DFT results

## BCCo2La (I4mm)
r²SCAN results
cell volume V: 126.1 Å³
number of formula units Z: 2
volume per atom: 12.61 Å³

## Cl8FeTa (Cmcm)
r²SCAN+U+rVV10 results
unit-cell volume (40 atoms): 1072 Å³

## MgNpO6Ru (P-1)
r²SCAN results
unit cell volume (Z = 4): 420.8 Å³

## Al3PdSi2Y3 (P-62m)
r²SCAN results
cell volume: 174.5 Å³
number of atoms in the cell: 9

## FeNi4 (Immm)
SOGGA results
unit-cell volume: 104.5 Å³
number of atoms in the cell: 10

## GaSnSr (P63/mmc)
MACE-MPA-0 (machine-learned potential) results
unit cell volume: 341.3 Å³
number of atoms in the cell: 12

## Heusler Pd2SnZr
revPBE results
unit cell volume (Z = 4): 297.1 Å³
volume per atom: 18.57 Å³

## CdCu2Mg (Fm-3m)
MACE-MPA-0 (machine-learned potential) results
volume of the conventional unit cell: 253.1 Å³
number of formula units Z: 4
volume per atom: 15.82 Å³

## Cs2GeO3 (C2/m)
r²SCAN+rVV10 results
unit cell volume (24 atoms): 570.0 Å³

## MoNb3Ru2 (P4/mmm)
r²SCAN results
cell volume: 96.61 Å³
number of atoms in the cell: 6
volume per atom: 16.10 Å³

## CoNiI4 (C2/m)
rev-vdW-DF2 results
cell volume (12 atoms): 332.2 Å³

## NiO4Sb (Cmmm)
r²SCAN results
unit cell volume (12 atoms): 125.4 Å³

## Ca2Sb2Sr2Te (I4/mmm)
r²SCAN results
volume of the unit cell: 546.1 Å³
number of atoms in the cell: 14

## AlHfNiPd (F-43m)
SevenNet-0 (machine-learned potential) results
unit cell volume: 245.3 Å³
number of atoms in the cell: 16

## LuIr7 (Fm-3m)
r²SCAN results
conventional cell volume (32 atoms): 477.4 Å³

## BaSrMgAs2 (Cmc21)
r²SCAN results
unit cell volume (Z = 4): 611.7 Å³

## Pd8PtSb2 (Immm)
r²SCAN results
unit cell volume (Z = 2): 361.9 Å³

## AgNaS4SnZn (I-4)
HSE06 results
cell volume V (Z = 2): 383.6 Å³
volume per atom: 23.97 Å³

## O2P (C2)
optPBE-vdW results
unit cell volume: 388.1 Å³
number of atoms in the cell: 24

## Ga2NAs (P3m1)
GGA-PBEsol results
unit cell volume (Z = 1): 66.52 Å³

## InMg2Y3 (P-3m1)
optB86b-vdW results
unit cell volume (Z = 1): 157.7 Å³
volume per atom: 26.29 Å³

## Al4SrZn2 (Cmmm)
r²SCAN results
cell volume: 268.2 Å³
number of formula units Z: 2

## PbGe8C (Cm)
GFN1-xTB (tight binding) results
cell volume: 467.5 Å³
number of formula units Z: 2

## GeHg2Li4O8Si (Pm)
GGA-PBEsol results
volume of the unit cell: 184.5 Å³
number of formula units Z: 1